ordered CdSe₀.₆₂₅Te₀.₃₇₅ in Pm, no. 6, point defect Sb_Se (site 1 of 5), substituted fraction x = 1/10 | N12 (remark: doubtful: it includes the strain energy of another functional's geometry) | substitution energy: 2.06 eV
Au₂In in I4/mmm, no. 139, point defect Cu_Au, substituted fraction x = 1/18 | HSE06 hybrid DFT | substitution energy: 0.22 eV
Sr₃Pd₇In₂ in R3̄m, no. 166, point defect Ba_Sr (20-fold site), substituted fraction x = 1/12 | MACE-MPA-0 (machine-learned potential) | substitution energy: 0.23 eV
D019 MoCo3 in P63/mmc, In substituting for Mo, 1 in 6 | r2SCAN meta-GGA | substitution energy: 1.28 eV
C15 TaV₂ in Fd3̄m, no. 227, point defect Zn_V, substituted fraction x = 1/16 | DFT (PBEsol) | substitution energy: -0.01 eV
Rh7Ga in Fm-3m, Si substituting for Ga, 1 in 4 | HSE06 hybrid DFT | substitution energy: -0.29 eV
thortveitite-type In2Ge2O7 in C2/m, Li substituting for Ge, 1 in 6 | r2SCAN meta-GGA | substitution energy: 6.67 eV
Sr₃ZnPtO₆ in R3̄c, no. 167, point defect Sb_Pt, substituted fraction x = 1/4 | DFT (PBEsol) | substitution energy: -0.56 eV
Sc₅TeSe₅ in P1̄, no. 2, point defect Br_Se (site 3 of 3), substituted fraction x = 1/15 | r2SCAN meta-GGA | substitution energy: 0.80 eV
In₂AlBSb₄ in Pmm2, no. 25, point defect Be_B, substituted fraction x = 1/4 | r2SCAN+D3(BJ) (remark: doubtful) | substitution energy: -1.50 eV
LaMnAl₃ in R3̄m, no. 166, point defect Mg_Mn, substituted fraction x = 1/7 | PET-OMat-S (machine-learned potential) | substitution energy: 3.18 eV
Ni₆Sb in P4/mmm, no. 123, point defect Cu_Ni (site 2 of 3), substituted fraction x = 1/24 | PET-OMat-S (machine-learned potential) | substitution energy: 0.01 eV
BaCa₂Au₂ in I4/mmm, no. 139, point defect Cd_Au, substituted fraction x = 1/10 | AM05 (remark: doubtful: it includes the strain energy of another functional's geometry) | substitution energy: 0.98 eV
Y2Pd4ZnSi3 in P-4m2, Au substituting for Zn, 1 in 4 | r2SCAN meta-GGA | substitution energy: 0.77 eV
AgCuFe₂O₄ in P6̄m2, no. 187, point defect Mn_Ag, substituted fraction x = 1/4 | DFT (PBEsol) (remark: doubtful: it relaxed to a cell whose proportions differ from the given one's by over 8%) | substitution energy: -0.24 eV
Fr2KCdF6 in I4/m, Br substituting for F (site 1 of 2), 1 in 18 | r2SCAN meta-GGA | substitution energy: 2.34 eV
RbH₃O₂ in Cmc2₁, no. 36, point defect Cs_Rb, substituted fraction x = 1/6 | DFT-LDA (remark: doubtful: it includes the strain energy of another functional's geometry) | substitution energy: 0.03 eV
ordered Ga₀.₈₇₅Al₀.₁₂₅P₀.₇₅As₀.₂₅ in Cmm2, no. 35, point defect Si_As, substituted fraction x = 1/4 | r2SCAN+rVV10 | substitution energy: 1.67 eV
Mn2Fe3Pt3Ni8 in Pm, Ag substituting for Mn (next to 1 Fe, 1 Mn, 8 Ni and 2 Pt), 1 in 4 | r2SCAN meta-GGA | substitution energy: 1.53 eV
Ta₃AlC₂ in P6₃/mmc, no. 194, point defect Li_Al, substituted fraction x = 1/8 | r2SCAN+SOC (remark: doubtful: it includes the strain energy of another functional's geometry) | substitution energy: 1.50 eV
Mg₃BN₃ in P4/mmm, no. 123, point defect Ga_B, substituted fraction x = 1/8 | DFT (PBEsol) | substitution energy: 3.04 eV
PtZn₃ in Pm3̄m, no. 221, point defect Mn_Pt, substituted fraction x = 1/8 | HSE06 hybrid DFT | substitution energy: 1.60 eV
BaZrO₃ in I4/mcm, no. 140, point defect H_O (6-fold site), substituted fraction x = 1/24 | DFT (PBEsol) | substitution energy: 5.34 eV
Cu₂FeSiSe₄ in Fmm2, no. 42, point defect Al_Si, substituted fraction x = 1/4 | DFT (PBEsol) | substitution energy: -0.95 eV
Hf₂PdGe₂ in P4/mbm, no. 127, point defect In_Ge, substituted fraction x = 1/12 | r2SCAN+D3(BJ) | substitution energy: 1.50 eV
C38-type MnAlGe, point defect Ti_Mn, substituted fraction x = 1/8 | PET-OMat-S (machine-learned potential) | substitution energy: -0.22 eV
ordered InP₀.₆As₀.₄ in C2/m, no. 12, point defect Sn_P (site 2 of 2), substituted fraction x = 1/9 | DFT-LDA (remark: doubtful: it includes the strain energy of another functional's geometry) | substitution energy: 0.50 eV
Cr₃C₂ in Cmcm, no. 63, point defect N_C (6-fold site), substituted fraction x = 1/12 | HSE06 hybrid DFT | substitution energy: -0.78 eV
Ruddlesden–Popper Ba₃Sn₂O₇, point defect Pb_Sn, substituted fraction x = 1/4 | HSE06 hybrid DFT | substitution energy: 2.94 eV
Ag2CuPTe4 in I-4, Pd substituting for Ag (site 2 of 2), 1 in 8 | optB88-vdW (remark: doubtful: it includes the strain energy of another functional's geometry) | substitution energy: 0.05 eV
Mg3Sn2ZnO6 in Pm, Se substituting for O (next to 1 Mg and 3 Sn), 1 in 24 | rVV10 | substitution energy: 3.74 eV
Nb₃Rh in Pm3̄n, no. 223, point defect Sb_Rh, substituted fraction x = 1/8 | TM (remark: doubtful: it includes the strain energy of another functional's geometry) | substitution energy: -0.06 eV